Ca5Ir3O12 in P-62m
functional: r2SCAN
Curie–Weiss temperature: -104 K

AgF4Rh in Cmmm
functional: r2SCAN
NN Rh–F separation: 1.97 Å
NN Ag–F separation: 2.35 Å

AsCdSbSi in I2_12_12_1
functional: SevenNet-l3i5 (machine-learned potential)
E_f: 0.00 eV per atom

Au2GeMg4 in R-3m
functional: r2SCAN
NN Mg–Au separation: 2.72 Å
NN Mg–Ge separation: 2.82 Å

Fe2Pd3Pt in Cmmm
functional: r2SCAN
remark: metallic, and in good metals electrons carry most of the heat
ratio of bulk modulus to shear modulus: 2.77
compressional wave velocity: 4.85 km s⁻¹
transverse speed of sound: 2.40 km s⁻¹
vm: 2.69 km s⁻¹
θD: 330 K
minimum lattice contribution to the thermal conductivity: 0.91 W/m·K

La2AgInSe5 in Pnma
functional: r2SCAN+rVV10
occupation n_4d per Ag atom: 9.8
occupied Ag 4d band center relative to the valence band maximum: -3.71 eV
occupation n_5d per La atom: 1.8
occupation n_4f per La atom: 0.2
occupied La 4f band center relative to the valence band maximum: -1.55 eV
occupation n_5s per In atom: 1.0

Gd2LiO6Ru in P2_1/c
functional: r2SCAN
electron effective mass for density of states calculations: 5.9 m0
300 K effective density of conduction-band states NC: 3.6e+20 cm^-3
splitting between the lowest CB and the next like-spin CB: 0.00 eV
hole effective mass mp*: 5.0 m0
hole density-of-states effective mass: 8.2 m0
hole effective density of states (Nv) at 300 K: 5.9e+20 cm^-3

HgInAsSe in R3m, Se on As's site
functional: HSE06
(+/0) defect level above the top of the valence band: 0.20 eV
(+/0) defect level below the bottom of the conduction band: 0.00 eV

C8H14Cl4O5Sn2 in P-1
functional: r2SCAN+rVV10
energy above the convex hull: 265 meV per atom
E_coh: 4.15 eV per atom
mass density: 2.31 g cm⁻³
energy of formation including the spin-orbit interaction: -0.491 eV per atom

Al2Fe3Ga in P4/mmm, (102) face
functional: r2SCAN
electron work function: 4.38 eV

Ag3Ca5 in I4/mcm
functional: r2SCAN
calculated band gap: 0.00 eV

Ge3V5 in I4/mcm
functional: PET-OMATPES (a learned potential that was trained on r2SCAN), at its own relaxed structure and not DFT's
E_f: -0.42 eV per atom
observed: formation enthalpy -331.8 kJ/mol (tetragonal, 298 K)

Pt3RhSb8 in R-3, recoil-free γ-ray resonance absorption by antimony-121
functional: r2SCAN
average Mössbauer isomer shift (IS) referenced to InSb: -0.39 mm/s

O4TiV in C222_1
functional: PBE0
maximum on-site magnetic moment: 0.75 Bohr magnetons
saturation magnetization: 0.17 T
energy of the lowest non-ferromagnetic order relative to the ferromagnetic state: 7 meV per magnetic atom

Nb4Zr in C2/m
functional: r2SCAN
spectral width of the indefinite-permittivity range: 0.00 eV
average interband ε₂ between 800 and 2500 nm: 45

AgAu4Ba2Ga3 in P-4m2
functional: r2SCAN
occupation n_4s per Ga atom: 1.6
normalized first moment of the occupied Ga 4s projected density of states about EF: -6.16 eV
occupation n_4p per Ga atom: 2.5
normalized first moment of the occupied Ga 4p projected density of states about EF: -2.88 eV

marcasite-type As2Os, at a temperature of 300 K
functional: r2SCAN
intragrain lattice thermal conductivity along a for a grain size of 100 nm: 14 W/m·K
lattice thermal conductivity along the b axis within a single 100 nm grain: 16 W/m·K
κL along c in a single 100 nm grain: 18 W/m·K

ScZrFe3Ru in R3m, double counting: fixed, bands: r2scan, kelvin: 600
functional: r2SCAN+DMFT at 600 K with a fixed double counting
magnetic-ion PDOS normalized to the total DOS at the poorer DMFT gap edge (0 when the gap is absent or determined by a wide band): 0.00 %

MgO (magnesium oxide), Ti_{i} defect
functional: r2SCAN with HSE06 band edges
remark: further charges may be stable
(2+/+) defect level above the top of the valence band: 5.14 eV
(2+/+) defect level below the bottom of the conduction band: 1.40 eV

Ga2Pt4Y3 in C2/m
functional: r2SCAN
bare intraband plasma frequency ħω_p: 3.92 eV
lowest principal unscreened plasma frequency: 2.90 eV
lowest plasmon energy: 13.34 eV
localized surface plasmon resonance quality factor −ε1/ε2 at 633 nm: 0.33
total solar absorptance of an opaque surface: 40 %
luminous transmittance T_lum for a 10 nm thin film: 35 %

hexagonal ruthenium (10-10)/cubic barium oxide (100) interface
functional: r2SCAN+rVV10 with HSE06 band edges
remark: this method failed a lab check: a barrier's change between two metals on one substrate
n-type Schottky barrier: 0.565 eV
p-type Schottky barrier: 2.66 eV

Co6MgScTi4 in I4/mmm
functional: PBEsol
cell volume per atom: 13.1 Å3/atom

GaLaNiPd in P-3m1
functional: r2SCAN
lanthanum 5d density of states at the Fermi energy per eV per lanthanum atom: 0.60
lanthanum 4f density of states at the Fermi energy per eV per lanthanum atom: 0.088
nickel 3d density of states at the Fermi energy per eV per nickel atom: 0.45
palladium 4d density of states at the Fermi energy per eV per palladium atom: 0.15
gallium 4s density of states at the Fermi energy per eV per gallium atom: 0.040
gallium 4p density of states at the Fermi energy per eV per gallium atom: 0.59

LiIO4 (lithium periodate) in P2_1/c
functional: HSE06
calculated band gap: 4.22 eV

AuCu3I4 in P-43m
functional: PBEsol
longitudinal wave speed cL in a polycrystal: 3.113 km s⁻¹
transverse elastic wave velocity in the polycrystal: 1.380 km s⁻¹
Debye temperature (elastic): 153.2 K

AuLa2OP2 in C2/m, neutral Va_{P} defect, P-rich chemical potentials, position 4i, (x, y, z) = (0.45, 0, 0.86)
functional: r2SCAN
defect formation enthalpy ΔHf: 1.80 eV

C4H8Br2N4Zn in P21/c
functional: r2SCAN+rVV10
occupation n_1s per H atom: 0.6
occupied H 1s band center relative to the valence band maximum: -5.05 eV
occupation n_4p per Br atom: 5.7
occupied Br 4p band center relative to the valence band maximum: -0.64 eV

GeIrY in Pnma
functional: r2SCAN
K0: 145 GPa

CoNiTi4 in P4/mmm
functional: r2SCAN+SOC
orbital moment per Ni atom (M ∥ c): 0.003 Bohr magnetons
local orbital moment on Co for spin quantisation along the a axis: 0.037 Bohr magnetons
local orbital moment on Ni for spin quantisation along the a axis: 0.004 Bohr magnetons

NbS2Cl2 in C2/m
functional: r2SCAN+rVV10
ratio of bulk modulus to shear modulus: 1.64
compressional wave velocity: 3.99 km s⁻¹
transverse speed of sound: 2.31 km s⁻¹
vm: 2.57 km s⁻¹
θD: 274 K
minimum lattice contribution to the thermal conductivity: 0.62 W/m·K

NiPdSe4V in Imma
functional: r2SCAN
E_f: -0.52 eV per atom

P2SSc3 in P6_3/mmc, spin-orbit: if heavy
functional: r2SCAN
300 K resistivity of 8-nm-wide square nanowires from r2SCAN, corrected for spin-orbit interaction where applicable: 26.4 micro-ohm cm